DFT results

formula, space group, case, method, remark, result
orthorhombic Y3AlTe6, Cmc21, -, r2SCAN+rVV10, -, shear modulus μ 22.2 GPa; modulus of elasticity 57.2 GPa; Poisson's ratio ν 0.29; volumetric mass density 5.46 g/cm^3; bulk modulus of elasticity 45.5 GPa; elastic anisotropy index Aᵁ 0.43
hexagonal Hf6WBi2, P-62m, -, DFT-r2SCAN, -, product of resistivity and electron mean free path along the least favourable axis 43.3 ×10⁻¹⁶ Ω m²
monoclinic Li2SrBr4, C2/m, -, r2SCAN+rVV10, -, formation energy from the elements -1.98 eV per atom
triclinic Hf3SnO8, P1, -, DFT-r2SCAN, -, shear modulus μ 91 GPa; modulus of elasticity 239 GPa
monoclinic Mo4S7Te, Cm, "neutral antisite Te on the S sublattice (site 5 of 7), supercell size: 24 atoms", HSE06+D3(BJ), -, calculated largest eigenvalue gap in the neighborhood of the Fermi level 1.198 eV; calculated energy of the lowest unoccupied state relative to the highest occupied state 1.198 eV
tetragonal AgIn2Ga9, P4/mmm, "neutral In-site vacancy, 24-atom supercell, elemental reference states", DFT-HSE06, doubtful: it includes the strain energy of another functional's geometry, formation enthalpy 0.35 eV
Ca2MgSi2S7, P-421m, -, DFT-PBEsol, -, CBM effective mass 0.59 m0
tetragonal BiCuOS, P4/nmm, -, r2SCAN shifted to the HSE06 gap + spin-orbit coupling, -, "calculated onset energy in excess of the band gap Eg 0.15 eV; E_onset (direct absorption, α = 10/μm) 1.84 eV; linear absorption coefficient (direct transitions, 589 nm) 26 per μm; ideal PCE at 0.5 μm absorber thickness (direct transitions only) 27.6 %"
NbW3Ru2C3, P3m1, -, DFT-r2SCAN, -, volume 12.5 Å3/atom
monoclinic SrCa5O6, C2/m, "O-site vacancy, lattice site 8j, frac. coords. 0.24 0.33 0.75, grown under conditions where the defect forms most readily", r2SCAN with HSE06 band edges, further charges may be stable, "E_f(q = +2, EF = E_VBM) -4.97 eV; E_f(q = +1, EF = E_VBM) -2.71 eV; E_f(q = 0, EF = E_VBM) 1.27 eV"
hexagonal Zr3C2P, P63/mmc, -, DFT-r2SCAN, -, reflectivity for light of wavelength 450 nm 42 %; reflectivity for light of wavelength 550 nm 52 %; reflectivity for light of wavelength 633 nm 50 %; reflectivity for light of wavelength 650 nm 48 %
ZrSe2/WSeS vdW heterojunction, -, -, r2SCAN+rVV10 with HSE06 band edges, this method failed a lab check: barrier for holes, valence-band offset (bottom layer minus the top layer) 0.068 eV